r²SCAN run on FeCo₁₀B₃ (#36) finished: cell volume V (Z = 4) = 535.9 Å³
r2SCAN+rVV10 run on Sn₂VO₄F (#2) finished: unit-cell volume = 96.48 Å³, number of atoms in the cell = 8
r²SCAN run on Ti₆C₃N₂ (#12) finished: volume of the unit cell = 237.1 Å³, number of atoms in the cell = 22
GGA-PBE run on Ti2Nb3CrN6 (Cm) finished: volume of the conventional unit cell = 242.6 Å³, number of atoms in the cell = 24
r2SCAN+rVV10 run on Ba₂ZnSb₂ (#72) finished: cell volume V (20 atoms) = 710.0 Å³
SevenNet-l3i5 (machine-learned potential) run on Cu₄Ag (#87) finished: unit cell volume = 131.2 Å³, number of formula units Z = 2, volume per atom = 13.12 Å³
r²SCAN run on V₆CoRh (#200) finished: unit cell volume (Z = 1) = 102.9 Å³
PET-MAD-S 1.6 (machine-learned potential) run on Ta₃VB₄ (#8) finished: conventional cell volume = 171.8 Å³, number of atoms in the cell = 16, volume per atom = 10.74 Å³